First-principles data

When NaCaLuH6 (space group P-6) is calculated with DFT (r2SCAN), the K/G is 1.29, the longitudinal elastic wave velocity (v_l) is 5.04 km s⁻¹, the S-wave velocity V_S is 3.12 km s⁻¹, the Debye-averaged speed of sound is 3.44 km s⁻¹, the Θ_D is 464 K and the κ_ph,min is 1.3 W/(m·K).
We ran DFT (r2SCAN) on the (110) surface of Heusler Co2FeGe (space group Fm-3m) and found that its surface energy σ is 1.99 J/m².
When ZrTeSe4 (space group P2/m) is calculated with r²SCAN+rVV10, the elastic constant C11 is 31.1 GPa, the elastic constant C12 is 11.7 GPa, the elastic constant C13 is 12.0 GPa, the elastic constant C22 is 103 GPa, the elastic constant C23 is 23.7 GPa and the elastic constant C33 is 108 GPa.
We ran r²SCAN shifted to the HSE06 gap on MnScInS3 (space group Pnma) and found that its calculated E_onset − E_g is 0.26 eV, its photon energy hν at the 10 per micron onset of direct absorption is 2.02 eV, its direct absorption coefficient at 589 nm is 11 per μm and its ideal solar conversion efficiency of a 0.5 micron thick PV cell without phonon-assisted absorption is 26.3 %.
When Ta3Nb4 (space group I4/mmm) is calculated with r²SCAN+SOC, the density of electronic states g(E) within roughly 0.4 eV on either side of the Fermi level is 1.347 states/eV per atom.
We ran hybrid DFT (HSE06) on K3Cu2MgF9 (space group P4/mmm) and found that its maximum absolute local magnetic moment on Cu (atomic-sphere integration) is 0.87 μ_B.
When ZrRu3Ga2 (space group P4/mmm) is calculated with DFT (r2SCAN), the PDOS(E_F) of zirconium 4d orbitals per eV per atom of Zr is 0.17, the PDOS(E_F) of ruthenium 4d orbitals per eV per atom of Ru is 0.84, the PDOS(E_F) of gallium 4s orbitals per eV per atom of Ga is 0.011 and the PDOS(E_F) of gallium 4p orbitals per eV per atom of Ga is 0.15.
When Pt3Zn7 (space group C2/m) is calculated with DFT (r2SCAN), the R(450 nm) is 50 %, the R(550 nm) is 58 %, the R(633 nm) is 71 % and the R(650 nm) is 73 %.
We ran DFT (r2SCAN) on L12 FePt3 (111) and found that its hydrogen adsorption energy calculated with the r²SCAN functional is -0.57 eV, its sulfur adsorption energy calculated with the r²SCAN functional is -1.76 eV and its r²SCAN adsorption energy difference ΔE_H* − ΔE_S* is 1.20 eV.
We ran DFT (PBEsol) on Pb2Sb2O4IBr (space group Pm) and found that its ε_s is 23.4.
When the O 1s core level of alpha-Cr2O3 is calculated with r²SCAN+U, the electron binding energy with the valence band edge E_v taken as zero is 528.91 eV.
When AgSeO4 (space group C2/c) is calculated with DFT (r2SCAN), the Curie point T_c is 29 K, the mean-field critical temperature is 39 K, the paramagnetic Curie temperature θ_p is 39 K, the magnon bandwidth is 36 meV, the spin stiffness D is 80 meV Å² and the exchange stiffness A is 0.34 pJ/m.
We ran r²SCAN+rVV10 on C10H14O3S2 (space group P21) and found that its V/N is 9.3 Å³/atom.
When the 121Sb Mössbauer spectrum of Ra4La2RuSbO12 (space group R-3m) is calculated with DFT (r2SCAN), the chemical isomer shift of antimony with respect to InSb is 8.01 mm/s, the electric quadrupole interaction parameter eQV_zz for antimony is 0.07 mm/s, the EFG tensor eigenvalue V_zz for Sb is -0.161 ×10²¹ V/m² and the quadrupole asymmetry parameter for antimony is 0.19.
When NdTm4OsTe4 (space group Cm) (compare: mixture) is calculated with DFT (LDA) (remark: 4f moments left out), the largest magnetic moment on any atom from DFT-LDA is 0.00 μ_B.
When Mg on Sr's site in SrMgB2O5 (space group P21/c) (in the growth that favours it most) is calculated with r²SCAN with HSE06 band edges, the E_f(q = 0, E_F = E_VBM) is 1.54 eV, the E_f(q = -1, E_F = E_VBM) is 7.68 eV and the E_f(q = -2, E_F = E_VBM) is 13.10 eV.
When the CaCN2(11-20)/AlInAs2(112) [zincblende (110)] interface is calculated with r²SCAN+rVV10, the W_sep is 0.93 J/m², the shortest nearest-neighbor distance across the interface is 1.95 Å and the interface dipole potential step ΔV is -1.91 eV.
We ran DFT (r2SCAN) on Ti3Ni4Al2 (space group P-3m1) and found that its DOS at E_F is 0.80 per eV per atom.
When Ba2CaPt4In3 (space group P-4m2) is calculated with DFT (r2SCAN), the R(450 nm) is 36 %, the R(550 nm) is 51 %, the R(633 nm) is 56 % and the R(650 nm) is 57 %.
We ran r²SCAN's bands fitted to HSE06's (with spin-orbit coupling) on CaY2Te4 (space group P2/m) and found that its input bandgap (HSE06+SOC) is 0.90 eV.
We ran DFT (r2SCAN) on Sr3Zn8In3 (space group Immm) and found that its mean Bader effective charge Q_B of Sr is 1.34 e, its mean Bader effective charge Q_B of Zn is -0.38 e and its mean Bader effective charge Q_B of In is -0.32 e.
When Mg4CdS5 (space group P3m1) (at 300 K) is calculated with DFT (r2SCAN), the median v_g (heat carriers, lowest-κ direction) is 2.6 km s⁻¹ and the median τ of heat-carrying phonons along the direction of lowest κ is 170 ps.
We ran OFR2 on a Vac_{Ta}[0] center in TaFe4Zn (space group F-43m) (24-atom cell) and found that its density of electronic states g(E) within roughly 0.4 eV on either side of the Fermi level is 0.749 states/eV per atom, its spin polarization around the Fermi energy is -13.18 %, its net magnetic moment of the simulation cell (spin only) is 28.42 μ_B and its maximum spin magnetic moment on a single atom is 1.986 μ_B.
We ran r²SCAN+rVV10 with HSE06 band edges on Ba3P2O8(0001) deposited on BiNbO4(010) and found that its valence-band edge of Ba3P2O8 above that of BiNbO4 is -0.473 eV and its conduction-band edge of Ba3P2O8 above that of BiNbO4 is 2.44 eV.